First-principles data

With PET-OMat-S (machine-learned potential), we obtain for ordered Zr0.25Ti0.75O2 (Immm) a unit cell volume (24 atoms) of 270.8 Å³.

With mBEEF, we obtain for AuPt (P-6m2) a unit cell volume (Z = 1) of 39.06 Å³ and a volume per atom of 19.53 Å³.

Calculations on Ge2BiSbTe5 (Cm) with MACE-MPA-0 (machine-learned potential) yield a unit cell volume (18 atoms) of 596.8 Å³.

Calculations on W5Si (P4/nmm) with r2SCAN meta-GGA yield a unit cell volume of 183.4 Å³ and a number of atoms in the cell of 12.

Calculations on MgO (R-3m) with rigid-ion Morse (force field) yield a unit cell volume (hexagonal axes) of 461.0 Å³, a number of atoms in the cell of 48 and a volume per atom of 9.604 Å³.

With DFT (PBEsol), we obtain for MgRuCuZn (Pmmm) a unit cell volume (Z = 1) of 54.02 Å³.

Calculations on Pb2BiTaO6 (Amm2) with DFT (PBE) yield a unit cell volume of 358.1 Å³ and a number of formula units Z of 2.

With DFT (PBEsol), we obtain for TaVNbRu (P4mm) a unit cell volume (Z = 1) of 61.49 Å³.